Calculated properties

formula & space group & functional & cell volume [Å³] & number of atoms in the cell \\
\hline
marcasite FeTe2 & Pnnm & LDA & 122.9 & 6 \\